Computed values

## CaLa2VO6 (space group R-3)
r²SCAN+U results
electron effective mass: 7.00 electron masses

## Sc5PtCu4 (space group P4/mmm)
r²SCAN results
width of hyperbolic range: 0.00 eV
mean interband ε2 from 800 to 2500 nm: 19

## HfPd2In (space group P4/mmm), under uniaxial strain of +0.75% in the [100] direction
PET-OMat-S (machine-learned potential) results
remark: without LO-TO splitting
highest zone-center phonon: 150 cm⁻¹

## La2GaN3 (space group C2/c)
r²SCAN results
electron density of states mass: 1.5 m_e
effective density of conduction states at 300 K: 4.5e+19 per cm³
distance to the next conduction band: 0.00 eV
hole mass: 1.2 m_e
hole density of states mass: 1.9 m_e
effective density of valence states at 300 K: 6.4e+19 per cm³

## Na2CuF4 (space group P21/c)
r²SCAN results
electron effective mass: 8.80 electron masses

## Hf2Fe5AlB2 (space group P4/mbm)
r²SCAN results
electrons per atom (filled shells, B 2p): 2.7
band centre from the Fermi level (filled shells, B 2p): -4.07 eV

## ScSeS (space group P-1), temperature: 300 K
r²SCAN results
frequency below which heat is carried (50%): 59 cm-1
frequency below which heat is carried (90%): 200 cm-1

## indium gallium zinc oxide (InGaZnO4) (space group Cmcm), H_O (3-fold site), dopant: H, 4.17%
r²SCAN results
lattice constant a: 5.799 Å
lattice constant b: 9.054 Å
lattice constant c: 6.410 Å
mean distance from the doped site to its 3 nearest neighbours: 2.050 Å
change in volume per atom: 0.935 %

## V5Mo2 (space group I4/mmm), at 10 GPa
DFT-LDA results
density of states within about 0.2 eV of the Fermi level: 1.132 states/eV per atom

## Ba2ZnAs2 (space group Ibam), n-type conduction
r²SCAN with spin–orbit coupling results
remark: The undoped crystal's own electrons and holes change the coefficient by 10 μV/K or more up to 10¹⁹ per cm³ at 900 K, and the second set's often at heavier doping and lower temperature too. Those values hang on the gap, and on giving electrons and holes the same relaxation time. r2SCAN usually makes a gap too narrow. HSE06 gives these bands a gap of 1.11 eV
Seebeck coefficient at 300 K (doping 1e+18 per cm³): -431 μV/K
Seebeck coefficient at 300 K (doping 1e+19 per cm³): -240 μV/K
Seebeck coefficient at 300 K (doping 1e+20 per cm³): -103 μV/K
Seebeck coefficient at 300 K (doping 1e+21 per cm³): -58 μV/K

## tricalcium tellurate (Ca3TeO6) (space group R3)
r²SCAN results
formation energy: -2.59 eV per atom

## TiFe4Au (space group F-43m)
r²SCAN results
nearest neighbours (Fe–Fe): 2.40 Å
nearest neighbours (Ti–Fe): 2.84 Å
nearest neighbours (Fe–Au): 2.85 Å